At the r2SCAN meta-GGA level, K2Mg2O3 in P2_1/c shows a magnetic moment of 0.00 μB/formula unit.
According to r2SCAN meta-GGA, BaCaTh2O6 in P-3m1 has a magnetic moment of 0.00 μB/formula unit.
According to WC, Ti6CoCu in P-6m2 has a magnetic moment of 0.00 μB/formula unit.
According to PBE+U, CuMnP2O8 in P2_1/m (remark: other calculations of this phase find no net moment) has a magnetic moment of 3.76 μB/formula unit.
At the DFT (PBE) level, GaCrO3 in R3c shows a magnetic moment of 3.0 μB/formula unit.
At the r2SCAN meta-GGA level, Ti2Nb2W3Si4N13 in P3m1 shows a magnetic moment of 0.00 μB/formula unit.
According to r2SCAN meta-GGA, SrBi2NiSe5 in P3 has a magnetic moment of 0.00 μB/formula unit.
According to r²SCAN+rVV10, Tl2HgNpBr8 in P2/m has a magnetic moment of 3.0 μB/formula unit.
According to r2SCAN meta-GGA, ThCoSi in P63/mmc has a magnetic moment of 0.64 μB/formula unit.
According to r2SCAN meta-GGA, Na2ZnH4 in Cmcm has a magnetic moment of 0.00 μB/formula unit.
At the r²SCAN+rVV10 level, AgCoCl2 in P-3m1 shows a magnetic moment of 0.00 μB/formula unit.
According to HSE06 hybrid DFT, NdHfSbO6 in P312 (remark: 4f moments left out) has a magnetic moment of 0.00 μB/formula unit.
At the r²SCAN+rVV10 level, TlHg2PuBr8 in P-1 shows a magnetic moment of 5.00 μB/formula unit.
At the r²SCAN+rVV10 level, Be(N3)2 in P42/m shows a magnetic moment of 0.00 μB/formula unit.
According to HSE06 hybrid DFT, CsLuO2 in P63/mmc has a magnetic moment of 0.00 μB/formula unit.
At the r2SCAN meta-GGA level, BaLaCu10 in Pmmm shows a magnetic moment of 0.00 μB/formula unit.